Within r2SCAN, Pd7Pt2Ga2 in Imm2 is found to have a density of electronic states at εF of 0.60 per eV per atom. Hf3Mn2Co in Pmmm was studied in r2SCAN, where its density of electronic states at εF equals 0.61 per eV per atom. Within r2SCAN, NiZn8Ga2 in C2/m is found to have a density of electronic states at εF of 0.23 per eV per atom. Within r2SCAN+rVV10, Cl2Cu3F6Re in C2/m is found to have a density of electronic states at εF of 0.32 per eV per atom. Au2Zn in Cmcm was studied in r2SCAN, where its density of electronic states at εF equals 0.23 per eV per atom. Within r2SCAN, Ba2SrZn6 in P6/mmm is found to have a density of electronic states at εF of 0.69 per eV per atom. Ga3Bi2 in R-3c was studied in r2SCAN+rVV10, where its density of electronic states at εF equals 0.34 per eV per atom.